## BiInRb2I6 [Fm-3m, #225]
PBEsol results
unit cell volume: 1882 Å³
number of atoms in the cell: 40

## ordered Cs0.5Li0.5ZnBr3 [P1, #1]
r2SCAN+rVV10 results
unit cell volume: 300.1 Å³
number of atoms in the cell: 10